DFT results

When K₂PdS₂ [Immm] is calculated with B3PW91, the volume of the conventional unit cell is 247.6 Å³ and the number of formula units Z is 2. We ran r2SCAN on CsNi₃O₆ [R3̄] and found that its unit-cell volume (hexagonal axes, 30 atoms) is 435.9 Å³. We ran PBEsol on V₂Cr₂Al₅ [Immm] and found that its unit cell volume (Z = 2) is 247.8 Å³. We ran HSE06+D3 on Mg₂Al₂S₃Te₂ [P3̄m1] and found that its unit cell volume is 215.5 Å³, its number of formula units Z is 1 and its volume per atom is 23.94 Å³. When VMoP₂ [P3̄m1] is calculated with MS1, the volume of the unit cell is 54.90 Å³ and the number of atoms in the cell is 4. We ran r2SCAN on Mn2CoIr [P4/mmm] and found that its unit cell volume (4 atoms) is 52.12 Å³ and its volume per atom is 13.03 Å³. When In₂TlAlSb₄ [P4̄m2] is calculated with vdW-DF-cx, the unit-cell volume (8 atoms) is 276.8 Å³. When La₁₀Sn₄O₃ [I4/mmm] is calculated with r2SCAN, the cell volume V is 934.3 Å³ and the number of atoms in the cell is 34.